When BaPd4Bi2 (I4/mcm) is calculated with DFT-r2SCAN, the ε2 at 0.5 eV excluding the intraband (Drude) term is 38, the ε2 at 0.75 eV excluding the intraband (Drude) term is 27, the ε2 at 1 eV excluding the intraband (Drude) term is 15, the ε2 at 1.25 eV excluding the intraband (Drude) term is 13, the ε2 at 1.5 eV excluding the intraband (Drude) term is 13 and the ε2 at 2 eV excluding the intraband (Drude) term is 11.
We ran r2SCAN+rVV10 on Rb3UTe4 (P2/c) and found that its enthalpy of formation is -1.1 eV per atom.
We ran DFT-r2SCAN on Fe6GaAl (P4/mmm) and found that its compression modulus is 173 GPa.
When Sc2PBr2 (P-3m1) is calculated with r2SCAN+rVV10, the main component Vzz of the EFG tensor at Sc is 0.04 ×10²¹ V/m², the (Vxx − Vyy)/Vzz at the Sc site is 0.00, the Sc NQCC (absolute value) is 0.215 MHz, the position of the highest-frequency peak in the scandium NQR spectrum is 0.046 MHz, the main component Vzz of the EFG tensor at P is -0.07 ×10²¹ V/m² and the (Vxx − Vyy)/Vzz at the P site is 0.00.
When ZrB2(0001) (P6/mmm) on top of CeO2(111) (Fm-3m) is calculated with r2SCAN+rVV10 with HSE06 band edges (remark: this method failed a lab check: a barrier's change between two metals on one substrate), the n-type Schottky barrier is 0.71 eV and the p-type Schottky barrier is 2.77 eV.
When C24H28Ni2 (P-1) is calculated with r2SCAN+rVV10 shifted to the HSE06 gap, the calculated E_onset − Eg is 0.10 eV, the energy at which direct absorption first reaches 10 per micrometre is 2.84 eV, the coefficient of direct absorption for 589 nm light is 0.00 per μm and the ideal solar cell efficiency for a 0.5 μm thick absorber with direct absorption only is 13.4 %.
When CaPtIn (Pnma) is calculated with Meep, on r2SCAN, the wire-grid extinction ratio (ER) at λ = 365 nm is 21.5 dB and the wire grid polarizer transmission (365 nm) is 65 %.
We ran DFT-HSE06 on a (100)-oriented Cd5S2Se3 surface (C2) (9.5 Å thick film) and found that its calculated Eg (direct) is 1.877 eV.